Calculated properties

Formula & Symmetry & Functional & Result \\
\hline
orthorhombic PaCoRbS$_{3}$ & Cmcm, #63 & DFT (r2SCAN) & DOS at the Fermi level (SOC included) 0.24 per eV per atom \\
orthorhombic YbGdSe$_{3}$ & Cmcm, #63 & r2SCAN+rVV10 & DOS at the Fermi level (SOC included) 0.49 per eV per atom \\
orthorhombic Ga$_{4}$Cu$_{3}$Hf$_{2}$ & Cmce, #64 & DFT (r2SCAN) & DOS at the Fermi level (SOC included) 0.30 per eV per atom \\
tetragonal AlTa$_{4}$Ge & P4/mcc, #124 & DFT (r2SCAN) & DOS at the Fermi level (SOC included) 0.57 per eV per atom \\
orthorhombic Pt$_{2}$RhMn & Cmmm, #65 & DFT (r2SCAN) & DOS at the Fermi level (SOC included) 0.71 per eV per atom; E$_{coh}$ with spin-orbit coupling 5.12 eV/atom \\
tetragonal Pt$_{4}$Ni$_{3}$W & I4/mmm, #139 & DFT (r2SCAN) & DOS at the Fermi level (SOC included) 0.93 per eV per atom; E$_{coh}$ with spin-orbit coupling 5.40 eV/atom \\
V3WCr4 & P4/mmm & DFT (r2SCAN) & DOS at the Fermi level (SOC included) 0.75 per eV per atom; E$_{coh}$ with spin-orbit coupling 4.38 eV/atom \\
NaEu2Te3 & C2/c & r2SCAN+rVV10 & DOS at the Fermi level (SOC included) 1.40 per eV per atom \\
tetragonal PaAs$_{2}$ & P4/nmm, #129 & DFT (r2SCAN) & DOS at the Fermi level (SOC included) 0.67 per eV per atom \\
monoclinic AuGe$_{2}$ & C2/c, #15 & DFT (r2SCAN) & DOS at the Fermi level (SOC included) 0.36 per eV per atom \\
orthorhombic Ir$_{3}$Rh$_{13}$ & Amm2, #38 & DFT (r2SCAN) & DOS at the Fermi level (SOC included) 1.41 per eV per atom; E$_{coh}$ with spin-orbit coupling 5.44 eV/atom \\
monoclinic In$_{3}$AuBa$_{2}$ & Cm, #8 & DFT (r2SCAN) & DOS at the Fermi level (SOC included) 0.65 per eV per atom \\
tetragonal Al$_{2}$Cu$_{2}$PtPdTi$_{2}$ & P$\bar{4}$m2, #115 & DFT (r2SCAN) & DOS at the Fermi level (SOC included) 0.43 per eV per atom \\
tetragonal GaZn$_{2}$PtRh$_{4}$ & P4/mmm, #123 & DFT (r2SCAN) & DOS at the Fermi level (SOC included) 0.89 per eV per atom \\
tetragonal SnAu$_{2}$BaGe & P4/nmm, #129 & DFT (r2SCAN) & DOS at the Fermi level (SOC included) 0.40 per eV per atom \\
trigonal Au$_{2}$AgMg$_{3}$ & P$\bar{3}$m1, #164 & DFT (r2SCAN) & DOS at the Fermi level (SOC included) 0.26 per eV per atom \\